Calculated properties

FeTa$_{4}$Si (P4/mcc, #124) was studied in r2SCAN, where its magnetic moment equals 0.00 μB/atom. Fe$_{2}$TiZr (P4/mmm, #123) was studied in r²SCAN with spin–orbit coupling, where its hardness parameter κ equals 1.99, its upper limit of the energy product equals 16 kJ/m³ and its spin-only saturation magnetization μ₀M_s equals 0.28 T.